Calculations on Ca6PN2I3 (space group #12) with r²SCAN+rVV10 yield an effective hole mass along a direction tilted 18° from the c axis of 8.6 m_e, a hole effective mass along the b axis of 12 m_e and a hole mass 18° off the bc-plane normal of 12 m_e.
Calculations on Ba2ZnSb2 (space group #72) with r²SCAN+rVV10 yield a hole effective mass along the b axis of 0.48 m_e, a hole mass along the a-axis of 0.51 m_e and a hole effective mass along [001] of 0.90 m_e.
With r2SCAN, we obtain for CsClF4 (space group #140) a basal-plane hole effective mass of 22 m_e and a hole effective mass along [001] of 8.0 m_e.
Calculations on Rb3HoAc2Te6 (space group #12) with r²SCAN+rVV10 yield a hole mass along the a-axis of 0.58 m_e, a hole effective mass along the b axis of 0.59 m_e and a m_h* (⊥ ab plane) of 2.6 m_e.
Calculations on Ba3TiNb4O15 (space group #7) with r2SCAN yield a hole mass along the a-axis of 1.2 m_e.
Calculations on RaFeBr4 (space group #98) with r²SCAN+U+rVV10 yield a basal-plane hole effective mass of 25 m_e and a hole effective mass along [001] of 4.6 m_e.
With r²SCAN+U, we obtain for SrNiPdO4 (space group #74) a hole mass along the a-axis of 0.81 m_e, a hole effective mass along [001] of 2.0 m_e and a hole effective mass along the b axis of 4.3 m_e.
With r²SCAN+rVV10, we obtain for C16H16BrF3O2 (space group #4) a hole effective mass along the b axis of 9.0 m_e and an effective hole mass along a direction tilted 2° from the c axis of 14 m_e.
Calculations on NaLi2MnH6 (space group R3) with r2SCAN yield a basal-plane hole effective mass of 5.1 m_e and a hole effective mass along [001] of 9.6 m_e.
Calculations on RaGdF5 (space group #15) with r2SCAN yield a hole mass m_h at 7 degrees from [10−1] of 8.4 m_e and a hole mass m_h at 9 degrees from [101] of 18 m_e.
With r²SCAN+rVV10, we obtain for C3H5N7O5 (space group P21) a hole effective mass along the b axis of 28 m_e and a hole effective mass along [001] of 33 m_e.
Calculations on FePtSb6 (space group #12) with r²SCAN+rVV10 yield a m_h at 9° to the (001) plane normal of 0.069 m_e, a hole effective mass along the b axis of 0.11 m_e and a valence-band hole effective mass at an angle of 9° to a of 0.15 m_e.
Calculations on RbReF8 (space group #129) with r2SCAN yield a basal-plane hole effective mass of 24 m_e.
With r2SCAN, we obtain for GdTb(PO4)2 (space group #119) a basal-plane hole effective mass of 2.6 m_e and a hole effective mass along [001] of 8.2 m_e.
Calculations on MnAl2Sb2(PO4)6 (space group R-3) with r²SCAN+U yield a basal-plane hole effective mass of 7.5 m_e and a hole effective mass along [001] of 5.3 m_e.
Calculations on Ba3In2O5Te (space group #123) with r2SCAN yield a basal-plane hole effective mass of 0.54 m_e.
Calculations on MgCr2O6 (space group #12) with r²SCAN+U yield a hole effective mass along the b axis of 1.5 m_e and a hole mass along the a-axis of 8.1 m_e.
With r2SCAN, we obtain for Gd6TeO12 (space group #148) a basal-plane hole effective mass of 4.3 m_e and a hole effective mass along [001] of 11 m_e.
With r²SCAN+rVV10, we obtain for C9H18CoN3OS2 (space group #2) a hole mass m_h at 20 degrees from [101] of 20 m_e and a hole effective mass m_h* at 9° from the b* axis of 34 m_e.
With r²SCAN+rVV10, we obtain for C8H6ClNO2 (space group #19) a hole mass along the a-axis of 2.0 m_e and a hole effective mass along the b axis of 32 m_e.
Calculations on Na2RaSnS4 (space group #121) with r²SCAN+rVV10 yield a basal-plane hole effective mass of 1.5 m_e and a hole effective mass along [001] of 1.2 m_e.
With r2SCAN, we obtain for BaZn2Ti2O7 (space group #44) a hole mass along the a-axis of 1.6 m_e and a hole effective mass along the b axis of 8.4 m_e.
Calculations on CaCuGe2O6 (space group P21/c) with r2SCAN yield a hole effective mass along the b axis of 8.7 m_e and a hole effective mass along [001] of 25 m_e.
With r2SCAN, we obtain for KV5S8 (space group #8) a hole effective mass along the b axis of 1.2 m_e, a hole mass m_h at 2 degrees from [10−1] of 1.8 m_e and a m_h at 25° to the (001) plane normal of 6.0 m_e.
With r2SCAN, we obtain for YTaPd2Sn2 (space group #31) a hole effective mass along the b axis of 0.47 m_e, a hole effective mass along [001] of 0.78 m_e and a hole mass along the a-axis of 1.9 m_e.
Calculations on PbNiUO6 (space group P312) with r²SCAN+U yield a basal-plane hole effective mass of 3.2 m_e and a hole effective mass along [001] of 2.4 m_e.
With r2SCAN, we obtain for Ba4Re2O9(BO3) (space group #8) a hole effective mass along the b axis of 9.2 m_e and a hole mass along the a-axis of 43 m_e.
Calculations on Ca2CrZrO6 (space group P21/c) with r²SCAN+U yield a hole effective mass along the b axis of 3.5 m_e, a valence-band hole effective mass at an angle of 2° to a of 4.1 m_e and a m_h at 2° to the (001) plane normal of 25 m_e.
With r2SCAN, we obtain for Li7P3S11 (space group P-1) a valence-band hole effective mass at an angle of 22° to a of 3.6 m_e, a hole mass m_h at 7 degrees from [110] of 7.5 m_e and a m_h at 6° to the (001) plane normal of 20 m_e.
With r2SCAN, we obtain for palmierite-type strontium orthovanadate a basal-plane hole effective mass of 2.9 m_e and a hole effective mass along [001] of 3.0 m_e.
Calculations on LiSrAcS3 (space group #11) with r²SCAN+rVV10 yield a hole mass 2° off the bc-plane normal of 1.3 m_e, an effective hole mass along a direction tilted 2° from the c axis of 4.2 m_e and a hole effective mass along the b axis of 5.1 m_e.
With r2SCAN, we obtain for BaCdPuO5 (space group C2/c) a hole mass m_h at 5 degrees from [101] of 13 m_e and a hole effective mass along the b axis of 23 m_e.